Computed values

When Ni2 Sc3 Si4 (#62) is calculated with DFT (r2SCAN), the ħω_p is 2.04 eV, the RMS Fermi velocity is 2.52 ×10⁵ m/s, the ρ0λ product is 32.4 ×10⁻¹⁶ Ω m², the minimum unscreened plasma frequency is 1.70 eV, the largest intraband plasma frequency is 2.53 eV and the ρλ along the most favorable axis is 21.7 ×10⁻¹⁶ Ω m².
We ran DFT (r2SCAN) on the (110) surface of pyrite-type SiP2 (Pa-3) (ending in half a plane of P over Si2P2) and found that its WF is 5.09 eV.
When InAlP2S8 (P222) is calculated with r2SCAN+rVV10, the hull distance is 67 meV per atom, the cohesive energy Ec is 3.70 eV per atom and the density is 2.35 g/cm^3.
When Gd1 Si3 Zn1 (#65) is calculated with r2SCAN+rVV10, the atomic volume is 18.2 A^3/atom.
When Ca1 Mn1 O4 Sn1 (#74) is calculated with r2SCAN+U, the calculated bandgap energy is 1.07 eV.
We ran DD-RSH-CAM on interstitial Zn in ZnP2S6 (C2/c) (remark: further charges may be stable) and found that its transition level ε(2+/0) measured from the VBM is 1.95 eV and its transition level ε(2+/0) measured down from the CBM is 1.65 eV.
When holes in Cu1 Ga1 S1 Se1 (#24) is calculated with r2SCAN + SOC (remark: The undoped crystal's own electrons and holes change the coefficient by 10 μV/K or more up to 10¹⁸ per cm³ at 900 K, and the second set's often at heavier doping and lower temperature too. Those values hang on the gap, and on giving electrons and holes the same relaxation time. r2SCAN usually makes a gap too narrow. HSE06 gives these bands a gap of 1.72 eV), the max. power factor/τ (Seebeck magnitude ≥ 100 μV/K, T = 300 K) is 13 ×10¹⁰ W/(m K² s).
We ran DFT-PBEsol on Cd2 Hg1 S6 Zn3 (#156) (-2% biaxial strain in the (10-10) plane) (remark: doubtful) and found that its mean electronic dielectric constant ε∞ is 6.854 and its n_avg (long-wavelength limit, mean over directions) is 2.618.
When Bi2 Ir3 Ta3 (#8) is calculated with r2SCAN+rVV10, the formation energy per atom is -0.44 eV per atom.
We ran hybrid DFT (HSE06) on Cd2 O4 Zr1 (#55) (on the lattice of Ca2ZrO4) and found that its calculated minimum direct energy gap is 2.917 eV.
We ran HSE06 + SOC on holes in Ba1 Ca1 Mg1 Te3 (#63) and found that its thermopower S with 1e+18 carriers/cm³ at 900 K is 638 uV/K, its thermopower S with 1e+19 carriers/cm³ at 900 K is 441 uV/K, its thermopower S with 1e+20 carriers/cm³ at 900 K is 254 uV/K and its thermopower S with 1e+21 carriers/cm³ at 900 K is 96 uV/K.
We ran r2SCAN + SOC on electrons in Y2GeO5 (C2/c) and found that its thermopower S with 1e+18 carriers/cm³ at 300 K is -399 uV/K, its thermopower S with 1e+19 carriers/cm³ at 300 K is -208 uV/K and its thermopower S with 1e+20 carriers/cm³ at 300 K is -65 uV/K.
We ran hybrid DFT (HSE06) on MnSnO4 (I41md) and found that its calculated bandgap energy is 2.44 eV.
We ran r2SCAN0 on bixbyite indium sesquioxide (#206) and found that its formation energy per atom is -1.86 eV per atom. When In2O3 (Ia-3) is measured, the formation enthalpy is -930.9 kJ/mol (298 K).
We ran DFT (r2SCAN) on Ba1 N1 Nb1 O2 (#123) and found that its minimum niobium–nitrogen bond distance d_min is 2.05 Å, its minimum niobium–oxygen bond distance d_min is 2.06 Å and its minimum barium–oxygen bond distance d_min is 2.90 Å.
When Ir2 La3 Y2 (#12) is calculated with DFT (r2SCAN), the N(EF) including spin-orbit coupling is 0.82 per eV per atom and the cohesive energy per atom with spin-orbit coupling (SOC) is 5.21 eV per atom.